First-principles data

tetragonal F6InKRb2 | DFT (PBE) | magnetic moment: 0.00 μB/formula unit
FeSi-type AuBe | DFT (r2SCAN) | total spin moment: 0.00 μB/formula unit
trigonal ReSe2Te4Ti2 [P3m1] | r²SCAN+rVV10 (remark: another spin order may be lower) | net magnetic moment per formula unit: 0.77 μB
orthorhombic Co6PdRh [Amm2] | DFT (PBEsol) (remark: another spin order may be lower) | total spin moment: 11.13 μB per formula unit